{"compound": "orthorhombic SnZr3", "space_group": "Cmcm", "method": "PET-OMat-S (machine-learned potential)", "conventional cell volume (16 atoms) [Å³]": 357.7}